## TiNbAl₂ (space group I-4m2, tetragonal)
r2SCAN results
absolute value of eQV_zz/h at the niobium nucleus: 86.6 MHz
highest Nb NQR frequency: 14.4 MHz

## MgInBi₂ (space group P4/mmm, tetragonal)
r2SCAN+rVV10 results
absolute value of eQV_zz/h at the indium nucleus: 5.26 MHz
highest In NQR frequency: 0.877 MHz
Vzz(Bi): -31.6 ×10²¹ V/m²
asymmetry parameter of the electric field gradient at Bi: 0.00
absolute value of eQV_zz/h at the bismuth nucleus: 323 MHz
highest Bi NQR frequency: 53.8 MHz

## Ca₃Ga₂P₄ (space group C2/c, monoclinic)
r2SCAN results
4s-projected electron count per Ga site in the occupied bands: 1.0
mean energy of the filled gallium 4s states measured from the valence band edge: -7.82 eV
4p-projected electron count per Ga site in the occupied bands: 2.0
3p-projected electron count per P site in the occupied bands: 4.4
mean energy of the filled phosphorus 3p states measured from the valence band edge: -2.41 eV

## C6H12PN3 (space group R3m)
r2SCAN+rVV10 results
shortest C–H distance: 1.09 Å
shortest C–N distance: 1.46 Å
shortest C–P distance: 1.88 Å

## Ca6Pd2Bi (space group Immm)
r2SCAN results
DOS at EF: 0.58 per eV per atom

## Ti₃TaAl₂C₂ (space group P3m1, trigonal)
r2SCAN results
V/N: 13.9 Å3/atom

## antimony(III) sulfide(001) surface (space group P-1, triclinic), S termination above S and Sb, from the bulk band edges
r2SCAN+rVV10 results
CBM depth below vacuum: 3.65 eV

## Ag₂HgSnTeS₃ (space group Cm, monoclinic)
HSE06 results
calculated minimum direct band gap: 0.66 eV
calculated band gap including spin-orbit coupling: 0.65 eV
calculated minimum direct band gap with spin-orbit coupling: 0.65 eV

## La2RhPt3Si4 (space group P-4m2)
r2SCAN results
shortest Pt–Si distance: 2.45 Å
shortest Rh–Si distance: 2.48 Å
shortest La–Si distance: 3.24 Å

## Mg₂RuIrSn₄ (space group Amm2, orthorhombic)
r2SCAN results
plasma energy: 3.68 eV
vF,rms: 5.65 ×10⁵ m/s
product of resistivity and mean free path: 21.4 ×10⁻¹⁶ Ω m²
minimum plasma frequency: 2.73 eV
ωp,max: 4.35 eV
figure of merit ρλ along the optimal transport axis: 15.3 ×10⁻¹⁶ Ω m²

## gillardite (H₆Cu₃NiO₆Cl₂), neutral Vac_O defect, 36-atom cell, from the pure elements
r2SCAN+rVV10 results
remark: doubtful: it includes the strain energy of another functional's geometry
ΔEf: 3.78 eV

## BaMgTe₂ (space group Cmcm, orthorhombic)
SOGGA results
remark: without LO-TO splitting
top zone-centre optical mode: 286 cm⁻¹

## LaTe2O5Br (space group I4/mmm)
r2SCAN+rVV10 results
absolute value of eQV_zz/h at the bromine nucleus: 48.1 MHz
highest Br NQR frequency: 24.8 MHz

## PdWO₄ (space group P-1, triclinic)
r2SCAN+U results
ρ: 7.76 g/cm^3
signed distance to the hull of all other phases (positive above): 107 meV atom⁻¹

## Ta(100) (Im-3m) on top of BaAu₂O₄(100) (I4₁/a), coincidence cell 2
r2SCAN+rVV10 results
shortest interatomic distance across the interface: 1.90 Å
interfacial dipole energy: -1.07 eV

## β-indium(II) selenide (space group P6₃/mmc, hexagonal), at 300 K
r2SCAN+rVV10 results
median phonon group velocity (heat-carrying modes, minimum-κ direction): 0.87 km s⁻¹
κ-weighted median phonon lifetime for transport along the least conductive direction: 80 ps

## NiIr₃Co₄ (space group C222, orthorhombic)
PBEsol results
DOS within ~0.2 eV of EF: 1.339 states/eV per atom
spin polarization near the Fermi level: -8.45 %
largest single-site spin moment (m_max): 1.246 μ_B

## HfPdPt (space group P-3m1)
r2SCAN results
400–700 nm absorption cross section per volume of a sphere in water in the small-particle limit: 16 μm²/μm³
700–1350 nm absorption cross section per volume of a sphere in water in the small-particle limit: 7.5 μm²/μm³

## Ti₃Pd (space group Pm-3n, cubic)
MACE-MPA-0 (machine-learned potential) results
E_f: -0.35 eV per atom

## HfTe (space group P4/nmm, tetragonal), spin-orbit: if heavy
Eliashberg theory (on r2SCAN's linear response, with PBEsol's spin-orbit correction) results
superconducting critical temperature Tc from the isotropic Eliashberg equations: 0.4 K
Tc (anisotropic Eliashberg, r2SCAN, any SOC correction included): 0.7 K
electron-phonon coupling strength: 0.46
Allen-Dynes logarithmic average frequency ωln (r2SCAN, any SOC correction included): 9.7 meV
Sommerfeld coefficient γ (r2SCAN, SOC-corrected where applicable): 3.78 mJ/(mol K²)
clean-limit London penetration depth (r2SCAN, with any spin-orbit correction): 119 nm

## CaRh₃C (space group Pm-3m, cubic)
r2SCAN results
4d-projected electron count per Rh site in the occupied bands: 8.2
rhodium 4d band centre (filled states only, Fermi level at zero): -2.44 eV
2p-projected electron count per C site in the occupied bands: 3.2
carbon 2p band centre (filled states only, Fermi level at zero): -5.46 eV

## InZnBr₃ (space group P1, triclinic), Hg_Zn defect (site 1 of 2), 1 in 6
PBEsol results
substitution energy E_sub: 1.29 eV

## NaCrHfS₄ (space group P2/m, monoclinic)
r2SCAN results
mean atoms-in-molecules (AIM) charge on Na: 0.87 e
mean atoms-in-molecules (AIM) charge on Cr: 1.41 e
mean atoms-in-molecules (AIM) charge on Hf: 2.27 e
mean atoms-in-molecules (AIM) charge on S: -1.14 e

## FeSbSe (space group P2₁/c, monoclinic)
r2SCAN results
G: 93.7 GPa
E-modulus: 222 GPa
Poisson's ratio: 0.18
ρ: 7.90 g/cm^3
bulk modulus under hydrostatic loading: 117 GPa
universal elastic anisotropy (AU): 0.24
experiment: density 7.65 g/cm³ (arsenopyrite type, 298 K, X-ray density)